{"compound": "Ni4SrGe6", "space_group": "I-42m, tetragonal", "method": "r2SCAN", "principal component of the electric field gradient at the strontium site [×10²¹ V/m²]": 6.75, "Sr quadrupolar asymmetry parameter η_Q": 0.00, "Sr quadrupolar coupling magnitude [MHz]": 49.8, "highest zero-field quadrupole resonance frequency of the Sr nuclei [MHz]": 8.29, "principal component of the electric field gradient at the nickel site [×10²¹ V/m²]": -1.53, "Ni quadrupolar asymmetry parameter η_Q": 0.68}